Simulation summary

Compound & Symmetry & System & Theory & Remark & γ_surf [J/m²] & expt. \\
\hline
U₂N₂Te(101) surface & I4/mmm, #139 & 7.3-Å-thick slab & DFT-PBEsol & - & 1.33 & - \\
SnTe₂S₆(401̄) surface & C2/m, #12 & top layer S, then Te & r2SCAN+rVV10 & - & 0.23 & - \\
Fe3CoGa & Cm & (100) surface & DFT-r2SCAN & - & 1.87 & - \\
Zr₉S₂(010) surface & P2₁/c, #14 & - & DFT-r2SCAN & - & 1.62 & - \\
hexagonal-diamond Ge(101̄1) surface & - & top layer Ge, then Ge and Ge & DFT-r2SCAN & - & 1.29 & Ge (Fd-3m): surface energy = 1.06 J/m² ({111} implied) \\
NbLa₂O₅(101) surface & I4/m, #87 & top layer O, then La & DFT-r2SCAN & - & 0.63 & - \\
RuSc₆Te₂(101̄0) surface & P6̄2m, #189 & - & DFT-r2SCAN & - & 0.73 & - \\
V₅Si₄(110) surface & P4₁2₁2, #92 & - & DFT-PBEsol & - & 1.98 & - \\
Ca3GeO & R-3m & (01-12) surface & DFT-r2SCAN & - & 0.97 & - \\
NiMnAs(112) surface & Pnma, #62 & - & DFT-r2SCAN & - & 1.01 & - \\
Zr₄C₂O(001) surface & C2/m, #12 & - & DFT-r2SCAN & - & 1.76 & - \\
Mn2ZrGe2 & I4/mmm & (100) surface, 5.6 Å film & DFT-r2SCAN & - & 1.71 & - \\
MoW₆(213̄1) surface & R3̄, #148 & - & DFT-r2SCAN & - & 3.48 & - \\
ordered In₀.₂₅Ga₀.₇₅Sb(210) surface & P4̄3m, #215 & top layer half a plane of InGa, then Sb & r2SCAN+rVV10 & - & 0.85 & - \\
Ti₂NH(101̄3) surface & P3m1, #156 & - & DFT-r2SCAN & - & 2.21 & - \\
In₂Ag₁₃(110) surface & P1̄, #2 & 7.8-Å-thick slab & TM & doubtful: it includes the strain energy of another functional's geometry & 1.35 & - \\